DFT results

Calculations on KRaEuWO<sub>6</sub> (F-43m, cubic) with HSE06 yield a calculated direct band gap of 3.36 eV. With HSE06, we obtain for rhenium dioxide trifluoride (P2<sub>1</sub>/c, monoclinic) a calculated direct band gap of 5.32 eV, a calculated band gap with SOC of 5.14 eV and a calculated smallest direct gap including spin–orbit coupling (SOC) of 5.19 eV. With HSE06, we obtain for CsBiBeS<sub>3</sub> (P2<sub>1</sub>/m, monoclinic) a calculated direct band gap of 2.92 eV, a calculated band gap with SOC of 2.02 eV and a calculated smallest direct gap including spin–orbit coupling (SOC) of 2.16 eV. With HSE06, we obtain for holmium thiophosphate (I4<sub>1</sub>/acd, tetragonal) (remark: 4f levels left out) a calculated direct band gap of 3.23 eV.